r²SCAN with spin–orbit coupling gives monoclinic Se2S [P2_1] a ratio of electrical conductivity to relaxation time along the highest-conductivity axis at 900 K without doping of 0.0014 ×10¹⁸ per Ω m s, a relaxation-time-normalized conductivity at 900 K (undoped, second-highest principal value) of 0.00056 ×10¹⁸ per Ω m s and an electrical conductivity divided by relaxation time (undoped, third-best conducting axis, 900 K) of 0.00040 ×10¹⁸ per Ω m s.
r²SCAN with spin–orbit coupling gives orthorhombic GeRuSe [Pmn2_1] (remark: The undoped crystal's own electrons and holes change the coefficient by 10 μV/K or more up to 10¹⁸ per cm³ at 600 K and up to 10²⁰ at 900 K, and the second set's often at heavier doping and lower temperature too. Those values, of which some even have their sign reversed, hang on the gap, and on giving electrons and holes the same relaxation time. r2SCAN usually makes a gap too narrow. HSE06 gives these bands a gap of 1.10 eV) an undoped electrical conductivity over relaxation time along the a axis at 600 K of 0.020 ×10¹⁸ per Ω m s, an undoped electrical conductivity over relaxation time along the a axis at 900 K of 0.34 ×10¹⁸ per Ω m s, an undoped conductivity σ along lattice vector b divided by scattering time τ at 600 K of 0.025 ×10¹⁸ per Ω m s, an undoped conductivity σ along lattice vector b divided by scattering time τ at 900 K of 0.40 ×10¹⁸ per Ω m s, an intrinsic σ/τ along c at 600 K of 0.012 ×10¹⁸ per Ω m s and an intrinsic σ/τ along c at 900 K of 0.22 ×10¹⁸ per Ω m s.
r²SCAN with spin–orbit coupling predicts that orthorhombic NaPd3Si2 [Imm2] (remark: The undoped crystal's own electrons and holes change the coefficient by 10 μV/K or more up to 10²¹ per cm³ at 300 K, up to 10²¹ at 600 K and up to 10²¹ at 900 K, and the second set's often at heavier doping and lower temperature too. Those values, of which some even have their sign reversed, hang on the overlap, and on giving electrons and holes the same relaxation time. HSE06 gives these bands no gap) has an intrinsic σ/τ along c at 300 K of 200 ×10¹⁸ per Ω m s, an intrinsic σ/τ along c at 600 K of 200 ×10¹⁸ per Ω m s and an intrinsic σ/τ along c at 900 K of 200 ×10¹⁸ per Ω m s.
r²SCAN with spin–orbit coupling predicts that monoclinic SrGa2As2 [P2/m] (remark: The undoped crystal's own electrons and holes change the coefficient by 10 μV/K or more up to 10¹⁹ per cm³ at 900 K, and the second set's often at heavier doping and lower temperature too. Those values hang on the gap, and on giving electrons and holes the same relaxation time. r2SCAN usually makes a gap too narrow. HSE06 gives these bands a gap of 0.83 eV) has a ratio of electrical conductivity to relaxation time along the highest-conductivity axis at 300 K without doping of 1.6e-05 ×10¹⁸ per Ω m s, a ratio of electrical conductivity to relaxation time along the highest-conductivity axis at 600 K without doping of 0.014 ×10¹⁸ per Ω m s, a ratio of electrical conductivity to relaxation time along the highest-conductivity axis at 900 K without doping of 0.17 ×10¹⁸ per Ω m s, a relaxation-time-normalized conductivity at 300 K (undoped, second-highest principal value) of 1.5e-05 ×10¹⁸ per Ω m s, a relaxation-time-normalized conductivity at 600 K (undoped, second-highest principal value) of 0.012 ×10¹⁸ per Ω m s and a relaxation-time-normalized conductivity at 900 K (undoped, second-highest principal value) of 0.14 ×10¹⁸ per Ω m s.
r²SCAN with spin–orbit coupling predicts that monoclinic Hg2ZnTe3 [Cc] (remark: The undoped crystal's own electrons and holes change the coefficient by 10 μV/K or more up to 10¹⁹ per cm³ at 300 K, up to 10¹⁹ at 600 K and up to 10²⁰ at 900 K, and the second set's often at heavier doping and lower temperature too. Those values, of which some even have their sign reversed, hang on the gap, and on giving electrons and holes the same relaxation time. r2SCAN usually makes a gap too narrow. HSE06 gives these bands a gap of 0.38 eV) has a σ/τ (undoped, 300 K) of 0.34 ×10¹⁸ per Ω m s, a σ/τ (undoped, 600 K) of 0.90 ×10¹⁸ per Ω m s and a σ/τ (undoped, 900 K) of 1.7 ×10¹⁸ per Ω m s.
r²SCAN with spin–orbit coupling gives monoclinic Cd3O2S [Cc] (remark: The undoped crystal's own electrons and holes change the coefficient by 10 μV/K or more up to 10¹⁹ per cm³ at 600 K and up to 10²⁰ at 900 K, and the second set's often at heavier doping and lower temperature too. Those values, of which some even have their sign reversed, hang on the gap, and on giving electrons and holes the same relaxation time. r2SCAN usually makes a gap too narrow. HSE06 gives these bands a gap of 1.14 eV) an electrical conductivity divided by relaxation time (undoped, third-best conducting axis, 300 K) of 0.00048 ×10¹⁸ per Ω m s, an electrical conductivity divided by relaxation time (undoped, third-best conducting axis, 600 K) of 0.088 ×10¹⁸ per Ω m s and an electrical conductivity divided by relaxation time (undoped, third-best conducting axis, 900 K) of 0.61 ×10¹⁸ per Ω m s.
HSE06 with spin–orbit coupling gives SiSe [Cmc21] a σ/τ (undoped, 600 K) of 0.00036 ×10¹⁸ per Ω m s and a σ/τ (undoped, 900 K) of 0.017 ×10¹⁸ per Ω m s.
r²SCAN with spin–orbit coupling gives tetragonal Cu2InAlSe4 [I-42m] (remark: The undoped crystal's own electrons and holes change the coefficient by 10 μV/K or more up to 10¹⁹ per cm³ at 600 K and up to 10¹⁹ at 900 K, and the second set's often at heavier doping and lower temperature too. Those values, of which some even have their sign reversed, hang on the gap, and on giving electrons and holes the same relaxation time. r2SCAN usually makes a gap too narrow. HSE06 gives these bands a gap of 1.14 eV) an undoped electrical conductivity over relaxation time along the a axis at 300 K of 0.00058 ×10¹⁸ per Ω m s, an undoped electrical conductivity over relaxation time along the a axis at 600 K of 0.090 ×10¹⁸ per Ω m s, an undoped electrical conductivity over relaxation time along the a axis at 900 K of 0.61 ×10¹⁸ per Ω m s, an intrinsic σ/τ along c at 300 K of 0.00050 ×10¹⁸ per Ω m s, an intrinsic σ/τ along c at 600 K of 0.078 ×10¹⁸ per Ω m s and an intrinsic σ/τ along c at 900 K of 0.51 ×10¹⁸ per Ω m s.